Calculated properties

| compound | method | remark | result |
|---|---|---|---|
| Cu3Sn (Cu → Fe substitution at 6 of 30 Cu sites) | r²SCAN | - | relative volume change upon formation from the pure elements -9.41 %; heat of formation (ΔH_form) 0.0202 eV/atom; decomposition energy (compound minus competing phases) 0.047 eV/atom |
| Cu10Sn3 (Sn → Pb substitution at 1 of 6 Sn sites) | r²SCAN | - | relative volume change upon formation from the pure elements -8.38 %; heat of formation (ΔH_form) 0.0366 eV/atom; decomposition energy (compound minus competing phases) 0.0565 eV/atom |
| PdSn2 (Sn → Sb substitution at 8 of 16 Sn sites) | r²SCAN | it fails the test of stability | relative volume change upon formation from the pure elements -8.46 %; heat of formation (ΔH_form) -0.278 eV/atom; decomposition energy (compound minus competing phases) 0.10 eV/atom |
| Cu11Sb3-based alloy with site fractions of 4/22 Ag on the Cu sublattice and 1/6 Pb on the Sb sublattice | r²SCAN | - | relative volume change upon formation from the pure elements -7.77 %; heat of formation (ΔH_form) 0.108 eV/atom; decomposition energy (compound minus competing phases) 0.10 eV/atom |
| AuSn4 with Cu on 2 of 4 Au sites and Pb on 5 of 16 Sn sites | r²SCAN | - | relative volume change upon formation from the pure elements 0.442 %; heat of formation (ΔH_form) -0.00893 eV/atom; decomposition energy (compound minus competing phases) 0.053 eV/atom |
| CuZn (Zn → Bi substitution at 1 of 10 Zn sites) | r²SCAN | it fails the test of stability | relative volume change upon formation from the pure elements -5.31 %; heat of formation (ΔH_form) -0.01019 eV/atom; decomposition energy (compound minus competing phases) 0.087 eV/atom |
| NiSb3 with Co on 1 of 8 Ni sites and Al on 7 of 24 Sb sites | r²SCAN | it fails the test of stability | relative volume change upon formation from the pure elements -2.29 %; heat of formation (ΔH_form) -0.1507 eV/atom; decomposition energy (compound minus competing phases) 0.1640 eV/atom |
| Pd20Sb7-based alloy with site fractions of 10/20 Ni on the Pd sublattice and 1/7 Bi on the Sb sublattice | r²SCAN | it fails the test of stability | relative volume change upon formation from the pure elements -16.4 %; heat of formation (ΔH_form) -0.215 eV/atom; decomposition energy (compound minus competing phases) 0.068 eV/atom |
| Cu9Al4 (Cu → Co substitution at 7 of 36 Cu sites) | r²SCAN | it fails the test of stability | relative volume change upon formation from the pure elements -4.18 %; heat of formation (ΔH_form) -0.217 eV/atom; decomposition energy (compound minus competing phases) 0.068 eV/atom |
| Cu3Sn (Sn → Bi substitution at 1 of 10 Sn sites) | r²SCAN | - | relative volume change upon formation from the pure elements -9.56 %; heat of formation (ΔH_form) 0.0221 eV/atom; decomposition energy (compound minus competing phases) 0.046 eV/atom |
| NiAl (Al → Sb substitution at 1 of 10 Al sites) | r²SCAN | it fails the test of stability | relative volume change upon formation from the pure elements -13.4 %; heat of formation (ΔH_form) -0.569 eV/atom; decomposition energy (compound minus competing phases) 0.065 eV/atom |
| solid Ni3Al4 | r²SCAN | - | relative volume change upon formation from the pure elements -4.88 %; heat of formation (ΔH_form) -441.7 kJ/mol; decomposition energy (compound minus competing phases) -1.75 kJ/mol |